Simulation summary

When IrLu3 [Pnma, #62] is calculated with DFT (r2SCAN), the electrons per atom (filled shells, Lu 5d) is 2.1, the band centre from the Fermi level (filled shells, Lu 5d) is -2.12 eV, the electrons per atom (filled shells, Lu 4f) is 14, the band centre from the Fermi level (filled shells, Lu 4f) is -5.03 eV, the electrons per atom (filled shells, Ir 5d) is 8.1 and the band centre from the Fermi level (filled shells, Ir 5d) is -3.04 eV. When a-(SiO2)0.86(GeO2)0.14 is calculated with r²SCAN+rVV10 (remark: a learned potential made the glass), the harmonic heat capacity (100 K) is 0.248 J/(g K), the harmonic heat capacity (150 K) is 0.386 J/(g K), the harmonic heat capacity (200 K) is 0.501 J/(g K), the harmonic heat capacity (250 K) is 0.598 J/(g K), the harmonic heat capacity (300 K) is 0.680 J/(g K) and the harmonic heat capacity (400 K) is 0.805 J/(g K). When BaHgZnF6 [P312] is calculated with r²SCAN shifted to the HSE06 gap, the onset of direct absorption at 1 per μm is 5.55 eV, the computed onset above band gap is 0.58 eV, the onset of direct absorption at 10 per μm is 6.89 eV, the direct absorption at 589 nm is 0.00 per μm and the efficiency of an ideal solar cell 0.5 μm thick by direct absorption is 0.0 %. When a (001) slab of Cu4Ni3 [C2/m, #12] (thickness t = 10.4 Å) is calculated with PBEsol+DMFT, the largest lasting moment of a d shell in the paramagnet is 0.405 μB, the largest instantaneous moment of a d shell is 1.008 μB and the mass enhancement of the quasiparticles is 2.376. When B2S6SnSr [R-3, #148] is calculated with DFT (r2SCAN), the elastic constant (C11) is 102 GPa, the elastic constant (C12) is 37.8 GPa, the elastic constant (C13) is 36.5 GPa, the elastic constant (C33) is 56.7 GPa, the elastic constant (C44) is 18.2 GPa and the elastic constant (C14) is 4.8 GPa. When CCoY [Pmmm, #47] is calculated with DFT (r2SCAN), the density is 5.79 g/cm³, the energy above competing phases is 22 meV/atom, the cohesive energy is 5.83 eV/atom and the states at Fermi level is 0.34 per eV per atom. We ran DFT (r2SCAN) on LuO3Y [C2, #5] and found that its strongest infrared line is 282 cm-1, its strongest infrared line's intensity is 520 km/mol, its total infrared intensity is 3941 km/mol and its highest polar longitudinal frequency is 623 cm-1. We ran DFT (r2SCAN) on AlB2Ir5Sc2 [P4/mbm, #127] and found that its states at the Fermi level per eV per atom of its element (Sc 3d) is 0.065, its states at the Fermi level per eV per atom of its element (Ir 5d) is 0.11, its states at the Fermi level per eV per atom of its element (Al 3p) is 0.012 and its states at the Fermi level per eV per atom of its element (B 2p) is 0.050. When F4O2Rb2Se [I4/m, #87] (with the lattice vectors of Rb2TeO2F4) is calculated with r²SCAN+D3(BJ) (remark: doubtful), the static dielectric constant is 5.6. We ran DFT (r2SCAN) on ordered ZnS0.4Se0.2Te0.4 [Cm, #8] (biaxially strained by +2% in the (001) plane) and found that its lowest optical phonon at the zone centre (negative if imaginary) is 54.56 cm⁻¹. We ran r²SCAN+rVV10 on Cl6K2Pu [P-1, #2] and found that its elastic constant (C44) is 4.7 GPa, its elastic constant (C55) is 0.9 GPa, its elastic constant (C66) is 1.2 GPa, its elastic constant (C14) is -0.1 GPa, its elastic constant (C15) is -0.6 GPa and its elastic constant (C16) is -0.2 GPa. When CdCl8Mn2Sn [P2/m, #10] is calculated with r²SCAN+U+rVV10, the distance to the next valence band of its spin is 0.14 eV. We ran r²SCAN with spin–orbit coupling on negative charge carriers (e⁻) in defect chalcopyrite CdGa2Te4 [I-4, #82] and found that its Seebeck coefficient at 600 K (doping 1e+18 per cm³) is -587 μV/K, its Seebeck coefficient at 600 K (doping 1e+19 per cm³) is -391 μV/K, its Seebeck coefficient at 600 K (doping 1e+20 per cm³) is -212 μV/K and its Seebeck coefficient at 600 K (doping 1e+21 per cm³) is -89 μV/K. We ran r²SCAN+rVV10 on the F-43m GaSb(100)/Pnma LaAsTe(101) interface and found that its work of separation is 0.569 J/m², its shortest distance across is 2.84 Å and its interface dipole is 0.762 eV. We ran DFT (PBEsol) on Br3Cl2GeIRb2 [Cm, #8] and found that its formation energy is -1.26 eV/atom. When a (10-11) slab of Pd2Te3 [P-3m1, #164] (outermost layer Te, subsurface Pd and Te) is calculated with r²SCAN+rVV10, the work function is 5.05 eV. When Al2S3 [R-3c, #167] is calculated with DD-r²SCANH, the excess of the least direct gap over the band gap by DD-r2SCANH is 0.32 eV. When TiWSe4 [P2/m] (on the lattice of HfWSe4) is calculated with rVV10, the bulk modulus is 30 GPa. When a neutral Ta-on-Ti antisite (next to 8 Al and 4 Ti) in Ti4TaAl5 [P2/m] (30-atom cell, from the pure elements) is calculated with hybrid DFT (HSE06) (remark: doubtful: it includes the strain energy of another functional's geometry), the formation energy is 0.21 eV. We ran r²SCAN+D3(BJ) on KTe2Tl [I4/mcm, #140] and found that its formation energy is -0.67 eV/atom. We ran DFT (r2SCAN) on Zr3SnO8 [I-42m] and found that its nearest neighbours (Sn–O) is 1.98 Å and its nearest neighbours (Zr–O) is 2.07 Å. When Ca2O4Sn [Pbam, #55] (6 GPa) is calculated with DFT (PBEsol) (remark: without LO-TO splitting), the highest zone-center phonon frequency is 623 cm-1. When Al6CuRh5 [Immm, #71] is calculated with DFT (r2SCAN), the unscreened plasma energy of free electrons is 4.42 eV, the least unscreened plasma energy over polarisations is 3.54 eV, the lowest plasmon is 19.87 eV, the plasmonic quality −ε1/ε2 at 633 nm is 0.44, the sunlight absorbed by an opaque piece is 40 % and the daylight through a 10 nm film is 40 %. We ran r²SCAN+U on CrO12P4 [P21, #4] and found that its energy above hull is 65 meV/atom and its density is 2.50 g/cm³. As measured, ZrRh3 (Pm-3m) has a Debye temperature of 436 K (calorimetric). When L12 ZrRh3 [Pm-3m] is calculated with PBE0, the Debye temperature is 472 K. When p-type conduction in ClISn [Pnma, #62] is calculated with r²SCAN with spin–orbit coupling, the Seebeck coefficient at 300 K (doping 1e+18 per cm³) is 681 μV/K, the Seebeck coefficient at 300 K (doping 1e+19 per cm³) is 483 μV/K, the Seebeck coefficient at 300 K (doping 1e+20 per cm³) is 286 μV/K and the Seebeck coefficient at 300 K (doping 1e+21 per cm³) is 104 μV/K. When C2H8Mn2N2Se2 [Pbca, #61] is calculated with r²SCAN+rVV10, the net magnetic moment is 0.00 μB/atom. We ran DFT (r2SCAN) on CdCuSc3Si2Zn2 [Amm2, #38] and found that its formation energy is -0.57 eV/atom. We ran r²SCAN+rVV10 on the Fd-3m La2Zr2O7(110)/R-3c LaAlO3(10-14) interface and found that its work of separation is 1.02 J/m², its shortest distance across is 2.06 Å and its interface dipole is -0.723 eV. We ran DFT (r2SCAN) on Ag2Al4Au9 [P-3m1, #164] and found that its absorption of a small sphere in water (400 to 700 nm) is 24 μm²/μm³ and its absorption of a small sphere in water (700 to 1350 nm) is 2.1 μm²/μm³. When GeRh2Ta [Cmcm, #63] is calculated with DFT (r2SCAN), the field gradient Vzz (Rh) is 5.28 ×10²¹ V/m², the field gradient's asymmetry (Rh) is 0.44, the field gradient Vzz (Ta) is 15.6 ×10²¹ V/m², the field gradient's asymmetry (Ta) is 0.11, the quadrupole coupling size (Ta) is 1193 MHz and the highest NQR line (Ta) is 255 MHz. When HK3O8S2 [C2/c, #15] is calculated with DFT (r2SCAN), the elastic constant (C11) is 50.5 GPa, the elastic constant (C12) is 14.5 GPa, the elastic constant (C13) is 18.3 GPa, the elastic constant (C22) is 48.0 GPa, the elastic constant (C23) is 23.4 GPa and the elastic constant (C33) is 54.7 GPa.